compound & symmetry & case & theory & remark & lowest stable charge [e] \\
\hline
alpha-quartz silicon dioxide & P3$_{2}$21, no. 154 & H-H pair (H$_{i}$–H$_{i}$) & HSE06 & the host may rearrange around H_i–H_i(-2); shallow levels aren't counted & -2 \\
monoclinic hafnium dioxide & - & C-In pair (C$_{O}$–In$_{Hf}$) & HSE06 & shallow levels aren't counted & -3 \\
ordered Hf$_{0.5}$Zr$_{0.5}$O$_{2}$ & Pc, no. 7 & Al-Y pair (Al$_{Zr}$–Y$_{Zr}$), atomically ordered alloy & HSE06 & shallow levels aren't counted & -2 \\
beta-Ga2O3 & C2/m & S on O's site next to Zn on Ga's site & HSE06 & shallow levels aren't counted & -1 \\
rutile titania & - & F-vacancy pair (F$_{O}$–V$_{Ti}$) & HSE06 & sensitive to the host's soft mode; F_O–v_Ti can rearrange into a lower defect; shallow levels aren't counted & -3 \\
α-beryllia & - & beryllium–oxygen divacancy (V$_{Be}$–V$_{O}$) & HSE06 & v_Be–v_O(-4) is lower with its parts further apart; v_Be–v_O(-4) may not be converged; shallow levels aren't counted & -4 \\
4H-SiC & P63mc & Sc on Si's site next to interstitial C & HSE06 & shallow levels aren't counted & -2 \\
hexagonal lanthanum(III) oxide & P-3m1, no. 164 & Al-Zr pair (Al$_{La}$–Zr$_{La}$) & HSE06 & shallow levels aren't counted & -1 \\
zinc telluride (ZnTe) & F-43m, no. 216 & Cl substitutional on Te (Cl$_{Te}$) & HSE06 & the host may rearrange around Cl_Te(-1); shallow levels aren't counted & -1 \\